formula & symmetry & theory & result \\
\hline
chalcopyrite lithium indium ditelluride & - & PET-OMAD-S (machine-learned potential) & cell volume 518.3 Å³; number of atoms in the cell 16 \\
AlPb & #12 & EAM (force field) & cell volume (8 atoms) 196.2 Å³ \\
chalcopyrite CGSe & - & DFT-PBEsol & cell volume (Z = 4) 347.4 Å³ \\
NaAu$_{3}$ZrTe$_{4}$ & #111 & r2SCAN+SOC & cell volume 273.5 Å³; number of formula units Z 1; volume per atom 30.39 Å³ \\
Co$_{4}$SiGe$_{3}$ & #146 & DFT-PBE & cell volume (hexagonal axes) 289.0 Å³; number of formula units Z 3 \\
Bi3TcO7 & P21 & DFT (r2SCAN) & cell volume 316.6 Å³; number of formula units Z 2 \\
Na$_{2}$ZrTeO$_{6}$ & #148 & DFT-PBEsol & cell volume (hexagonal axes) 362.3 Å³; number of atoms in the cell 30 \\
LaRuGe & P63/mmc & MACE-MPA-0 (machine-learned potential) & cell volume (6 atoms) 134.1 Å³; volume per atom 22.35 Å³ \\
TiSi$_{4}$C$_{5}$ & #160 & DFT-PBEsol & cell volume (hexagonal axes) 325.1 Å³; number of atoms in the cell 30 \\
neodymium scandium oxide & #62 & r2SCAN+rVV10 & cell volume 257.2 Å³; number of atoms in the cell 20 \\
Mg$_{2}$CdZn$_{3}$O$_{6}$ & #156 & DFT (r2SCAN) & cell volume (12 atoms) 121.3 Å³; volume per atom 10.11 Å³ \\
Mo(OH)$_{3}$ & #2 & r2SCAN+rVV10 & cell volume (Z = 2) 115.1 Å³ \\